CrMnPtGa (space group F-43m)
functional: r2SCAN meta-GGA
net moment: 0.24 μB per atom

monolayer phosphorene on Ta2Se
functional: r²SCAN+rVV10
unrelaxed work of separation: 0.362 J/m²
spacing: 3.325 Å
work function of the contact: 3.760 eV
change of vacuum level on adding the sheet: 0.514 eV